First-principles data

Task: estimate the r2SCANh result for antifluorite Li2S (Fm-3m).
Answer: unit cell volume 184.0 Å³ and number of formula units Z 4

Task: estimate the PET-OMAD-S (machine-learned potential) result for La4S4TeSe (C2/m).
Answer: unit cell volume 677.7 Å³ and number of atoms in the cell 20

Q: What does DFT (PBEsol) give for MgPb2Ge2S5 (R3m, No. 160)?
A: The cell volume V (hexagonal axes, Z = 3) is 640.5 Å³ and the volume per atom is 21.35 Å³.

Q: What does r2SCAN+U give for Na2CaUO4 (P2/m, No. 10)?
A: The volume of the unit cell (Z = 1) is 114.4 Å³.

Q: What does WC give for TaAl3 (P4/mmm, No. 123)?
A: The unit-cell volume (4 atoms) is 65.84 Å³ and the volume per atom is 16.46 Å³.

Q: What does DFT (r2SCAN) give for Sr2Ag6ZnGa (C2/m, No. 12)?
A: The unit cell volume (20 atoms) is 472.4 Å³.

Task: estimate the PET-OMAD-S (machine-learned potential) result for HgTe (P3221).
Answer: volume of the unit cell (6 atoms) 179.2 Å³ and volume per atom 29.87 Å³

Q: What does hybrid DFT (HSE06) give for CsSr2I5 (Cmcm, No. 63)?
A: The volume of the unit cell (Z = 4) is 1626 Å³.